Calculated properties

Task: estimate the DFT-PBEsol result for AgCuIn3 (P3m1, #156).
Answer: volume of the conventional unit cell 103.2 Å³, number of atoms in the cell 5 and volume per atom 20.64 Å³

Q: What does DFT (LDA) give for full-Heusler TiFe2Ge (Fm-3m)?
A: The volume of the unit cell is 181.8 Å³ and the number of formula units Z is 4.

Task: estimate the TM result for TiAu2 (I4/mmm).
Answer: unit cell volume (Z = 2) 99.49 Å³

Q: What does r2SCAN+U give for MgMnF4 (P2/c, #13)?
A: The volume of the unit cell is 141.4 Å³, the number of formula units Z is 2 and the volume per atom is 11.78 Å³.

Task: estimate the DFT-r2SCAN result for cadmium ferrite (CdFe2O4).
Answer: unit cell volume (Z = 8) 661.4 Å³ and volume per atom 11.81 Å³

Task: estimate the DFT-r2SCAN result for CsAgF6 (P42/mcm, #132).
Answer: cell volume (Z = 2) 318.4 Å³

Q: What does DFT-PBE give for γ-iron (remark: not the ground state)?
A: The unit-cell volume is 42.15 Å³ and the number of atoms in the cell is 4.

Task: estimate the DFT-PBE result for rocksalt lead(II) selenide (Fm-3m, #225).
Answer: volume of the unit cell 239.7 Å³ and number of formula units Z 4